DFT results

Compound & Space group & System & Theory & Result \\
\hline
EuZnSi & P6$_{3}$/mmc & - & GGA-PBEsol & density of states N(E) averaged over approximately E$_{F}$ ± 0.2 eV 1.604 states/eV per atom; spin polarization near the Fermi level 92.76 %; max. atomic spin moment m$_{s}$ 6.765 μ_B \\
quartz-type germanium dioxide & - & O vacancy defect (v$_\text{O}$) & HSE & (2+/0) transition level above the valence band 2.50 eV; (2+/0) transition level below the conduction band 2.97 eV \\